First-principles data

When Mg<sub>2</sub>TiO<sub>4</sub> (space group #91) is calculated with r²SCAN with HSE06 band edges (remark: only lower bounds), the p-type limit of E<sub>F</sub> − E<sub>V</sub> is 2.16 eV and the E<sub>C</sub> − E<sub>F</sub> at the n-type dopability limit is 0.12 eV.
When Ga3AlP4 (space group I-42m) is calculated with r²SCAN with HSE06 band edges, the p-type limit of E<sub>F</sub> − E<sub>V</sub> is -0.40 eV and the E<sub>C</sub> − E<sub>F</sub> at the n-type dopability limit is -0.33 eV.